compound & space group & method & result \\
\hline
LaAl$_3$ & No. 221 & r²SCAN & unit cell volume (4 atoms) 87.52 Å³ \\
C$_3$Si & No. 156 & GGA-PBEsol & unit cell volume (Z = 1) 32.22 Å³ \\
CaRuB2 & Pnma & r²SCAN & unit cell volume (16 atoms) 198.4 Å³ \\
Cu$_2$SnAs$_2$ & No. 122 & GGA-PBEsol & cell volume (Z = 4) 403.7 Å³; volume per atom 20.18 Å³ \\